{"formula": "Ca2Au6Si", "sg": "Fm-3m", "xc": "DFT-r2SCAN", "zz component of the Ca electric-field-gradient tensor in its principal axis system [×10²¹ V/m²]": 0.00, "zz component of the Si electric-field-gradient tensor in its principal axis system [×10²¹ V/m²]": 0.00}